Simulation summary

HSE06 hybrid DFT predicts that a (100) slab of Ag3YP2S8 (No. 15) (top layer S, then Ag, S and S, from the bulk band edges) has a surface electron affinity of 3.48 eV.

HSE06 hybrid DFT predicts that a (010) slab of BiTe2 (No. 12) (top layer BiTe2, then BiTe2, from the bulk band edges) has a surface electron affinity of 4.32 eV.

HSE06 hybrid DFT gives a (111) slab of half-Heusler yttrium palladium bismuthide (top layer Bi, then Pd, from the bulk band edges) a surface electron affinity of 4.39 eV.

DFT (PBEsol) gives V substituting for Ti in a sheet of TiBr2 (8.33% V) an electron affinity of 4.04 eV.

r2SCAN meta-GGA predicts that a (0001) slab of RbMgCO3F (No. 189) (top layer RbF, then MgCO3, from the bulk band edges) has a surface electron affinity of -0.82 eV.

HSE06 hybrid DFT gives a (100) slab of layered perovskite TiLaNaO4 (top layer TiLaNaO4, then TiLaNaO4, from the bulk band edges) a surface electron affinity of 1.49 eV.

r2SCAN+rVV10 gives a (0001) slab of Mo2Ta2O11 (No. 166) (top layer O, then Mo, from the bulk band edges) a surface electron affinity of 5.91 eV.

r2SCAN meta-GGA predicts that a (010) slab of Be2MgSe3 (No. 9) (top layer MgBeSe, then Se, from the bulk band edges) has a surface electron affinity of 2.85 eV.

HSE03 gives a (010) slab of GaCd2CuS4 (No. 8) (5.8 Å thin film) a surface electron affinity of 3.89 eV.

r2SCAN meta-GGA gives a (0001) slab of La2TeF4 (No. 166) (top layer F, then F and La, from the bulk band edges) a surface electron affinity of 1.64 eV.

r2SCAN+rVV10 predicts that a (11-1) slab of Al2Ag2Te3S (No. 5) (top layer AlTe, then Te, from the bulk band edges) has a surface electron affinity of 3.80 eV.

HSE06 hybrid DFT gives a (100) slab of VS (vanadium monosulfide) (No. 63) (top layer S, then V, from the bulk band edges) a surface electron affinity of 3.01 eV.

r2SCAN+rVV10 gives a (021) slab of AlPSe3S (No. 1) (top layer 2 Se, then AlP, from the bulk band edges) a surface electron affinity of 4.78 eV.

r2SCAN meta-GGA predicts that a (211) slab of SnZr3O8 (No. 215) (top layer O (out of ZrSnO2), then O, half a layer of O and 2 Zr, from the bulk band edges) has a surface electron affinity of 3.27 eV.

DFT (PBEsol) predicts that a (010) slab of alpha-lithium azide (11.5 Å thin film) has a surface electron affinity of 2.12 eV.

HSE06 hybrid DFT predicts that a (100) slab of ZnY2S4 (No. 62) (top layer Y, then 2 S, from the bulk band edges) has a surface electron affinity of 3.69 eV.

r2SCAN meta-GGA predicts that a (10-11) slab of FeMg2BaH8 (No. 164) (top layer half a layer of Ba, then 2 H, from the bulk band edges) has a surface electron affinity of 0.89 eV.

HSE12s gives a (11-20) slab of Zn4BeS3Te2 (No. 160) (3.9 Å thin film) a surface electron affinity of 2.67 eV.

r2SCAN+U predicts that the (111) surface of CrWO4 (Cmmm) (ending in 2 O over CrW, from the bulk band edges) has a surface electron affinity of 4.66 eV.

r2SCAN meta-GGA gives a (010) slab of CrY2S4 (No. 29) (top layer S (out of YCrS3), then YCrS2 (out of YCrS3) and Y, from the bulk band edges) a surface electron affinity of 4.44 eV.

HSE06 hybrid DFT predicts that a (11-1) slab of AlAgTeS (No. 9) (top layer Ag, then S, from the bulk band edges) has a surface electron affinity of 3.36 eV.

HSE06 hybrid DFT gives a (110) slab of TaCs2Cl6 (No. 225) (top layer 2 Cl, then Cs2TaCl2, from the bulk band edges) a surface electron affinity of 3.66 eV.

optB86b-vdW predicts that a two-dimensional (2D) nanosheet of PtSnS2Se2 (No. 8) (layer number N = 1) (remark: doubtful) has a surface electron affinity of 4.67 eV.

HSE06 hybrid DFT gives a (20-1) slab of Sn2Te5 (No. 12) (top layer Te, then Te and Sn, from the bulk band edges) a surface electron affinity of 4.38 eV.

HSE06 hybrid DFT predicts that the (010) surface of Mg3ZnO4 (Pmmm) (ending in Mg2O2 over MgZnO2, from the bulk band edges) has a surface electron affinity of 0.71 eV.

r2SCAN meta-GGA predicts that a (001) slab of orthorhombic barium germanate (top layer O, then Ba, from the bulk band edges) has a surface electron affinity of 1.40 eV.

HSE06 hybrid DFT gives a (211) slab of ordered Hf0.5Zr0.5O2 (No. 109) (top layer O, then Hf, O, O and Zr, from the bulk band edges) a surface electron affinity of 2.17 eV.

r2SCAN meta-GGA predicts that a (001) slab of NiAg2Ba2O2Se2 (No. 139) (top layer half a layer of Se, then 2 Ag, from the bulk band edges) has a surface electron affinity of 5.39 eV.

r2SCAN meta-GGA predicts that the (100) surface of EuAl3(BO3)4 (C2) (ending in O over half a plane of O, AlB, half a plane of O and O, from the bulk band edges) has a surface electron affinity of 6.41 eV.

HSE06 hybrid DFT gives Lu substituting for Sc in a sheet of ScI3 (1 in 8) an electron affinity of 3.60 eV.

HSE06 hybrid DFT gives a (011) slab of NiNd2BaO5 (No. 71) (top layer half a layer of Ba, then O, from the bulk band edges) (remark: 4f levels left out) a surface electron affinity of 0.14 eV.

r2SCAN meta-GGA predicts that a (100) slab of HgNd2O4 (No. 12) (top layer O, then O and NdHg, from the bulk band edges) (remark: 4f levels left out) has a surface electron affinity of 3.46 eV.